DFT results

When YHfRh (Imma) is calculated with r2SCAN, the unit-cell volume is 254.4 Å³ and the number of formula units Z is 4.

We ran rVV10 on S2Se3SnTeW2 (Cm) and found that its unit-cell volume (Z = 2) is 430.2 Å³.

We ran r2SCAN on As3Sc7Se (P4/nmm) and found that its unit-cell volume is 439.6 Å³, its number of atoms in the cell is 22 and its volume per atom is 19.98 Å³.

We ran PBEsol on OSc2SeTe (R3m) and found that its unit-cell volume (hexagonal axes, 15 atoms) is 285.7 Å³.

We ran HSE06 on Cu2Se3Si (Cmc21) and found that its unit-cell volume (24 atoms) is 505.7 Å³.

When SrGaSb (Pnma) is calculated with PBEsol, the unit-cell volume is 355.6 Å³ and the number of atoms in the cell is 12.

When FHg2 (P-3m1) is calculated with PBE, the unit-cell volume is 61.07 Å³ and the number of atoms in the cell is 3.

We ran PBEsol on Nb2MoO6 (P3) and found that its unit-cell volume (Z = 2) is 201.1 Å³ and its volume per atom is 11.17 Å³.